crystal & symmetry & theory & result \\
\hline
Zn₂RhY₃ & P4/mmm, no. 123 & MS-B86bl & unit cell volume 131.6 Å³; number of atoms in the cell 6 \\
GaIn₂ScO₆ & R3, no. 146 & SevenNet-l3i5 (machine-learned potential) & unit cell volume (hexagonal axes) 361.0 Å³; number of formula units Z 3 \\
AuNi₄Ti & F-43m, no. 216 & GGA-PBEsol & unit cell volume 289.7 Å³; number of formula units Z 4 \\
ZnSe & Cmc2₁, no. 36 & vdW-DF3-opt1 & unit cell volume 177.7 Å³; number of atoms in the cell 8 \\